Computed values

formula, space group, system, functional, "isotropic Eliashberg T_c (r2SCAN, SOC-corrected where applicable) [K]"
Ga2Ni, No. 225, spin-orbit: if heavy, isotropic Eliashberg theory in r2SCAN, 0.4